First-principles data

Crystal; Symmetry; Functional; Result
orthorhombic K2LiLuAs2; Ibam; r2SCAN+rVV10; "energy above hull 0.0 meV/atom; cohesive energy 3.33 eV/atom; density 4.03 g/cm³"
Fr2LiF3; C2/m; DFT-r2SCAN; "energy above hull 12 meV/atom; density 6.40 g/cm³; formation energy with spin-orbit coupling -2.890 eV/atom"
orthorhombic Rb2CuBr3; Pnma; r2SCAN+rVV10; "energy above hull 0.0 meV/atom; cohesive energy 3.15 eV/atom; density 4.14 g/cm³"
rhombohedral Ba2CdB6O12; R-3; DFT-r2SCAN; "energy above hull 0.0 meV/atom; cohesive energy 6.34 eV/atom; density 4.18 g/cm³"
triclinic C14H15O22S4Sc3; P-1; r2SCAN+rVV10; "energy above hull 128 meV/atom; cohesive energy 5.14 eV/atom; density 2.18 g/cm³"
orthorhombic SrFeOSe; Cmc21; DFT-r2SCAN; "energy above hull 77 meV/atom; cohesive energy 4.78 eV/atom; density 4.74 g/cm³"
LiEuGaF6; P-31c; DFT-r2SCAN; "energy above hull 45 meV/atom; cohesive energy 4.71 eV/atom; density 4.75 g/cm³"
Rb2KIrH6; Fm-3m; DFT-r2SCAN; "energy above hull 0.0 meV/atom; cohesive energy 2.80 eV/atom; density 4.34 g/cm³; formation energy with spin-orbit coupling -0.454 eV/atom"
trigonal CaPbVCl6; P-31c; r2SCAN+U+rVV10; "energy above hull 39 meV/atom; density 3.55 g/cm³; formation energy with spin-orbit coupling -1.840 eV/atom"
monoclinic C10H22MgO2; C2/c; r2SCAN+rVV10; "energy above hull 246 meV/atom; cohesive energy 4.10 eV/atom; density 1.16 g/cm³"
tetragonal KAlF4; P4/mmm; DFT-r2SCAN; "energy above hull 15 meV/atom; cohesive energy 4.96 eV/atom; density 2.92 g/cm³"
Tl2PbNpF8; I-4m2; r2SCAN+U; "energy above hull 20 meV/atom; density 7.71 g/cm³"
MgP2; Pna21; DFT-r2SCAN; "energy above hull 63 meV/atom; cohesive energy 3.31 eV/atom; density 2.07 g/cm³"
RbAu(SeO4)2; C2/m; DFT-r2SCAN; "energy above hull 0.0 meV/atom; cohesive energy 3.45 eV/atom; density 4.97 g/cm³; formation energy with spin-orbit coupling -0.796 eV/atom"
monoclinic C20H16Br2Fe2; P21/c; r2SCAN+rVV10; "energy above hull 239 meV/atom; cohesive energy 5.05 eV/atom; density 2.12 g/cm³"
Rb3SF; P4/mbm; r2SCAN+rVV10; "energy above hull 18 meV/atom; cohesive energy 3.18 eV/atom; density 3.50 g/cm³"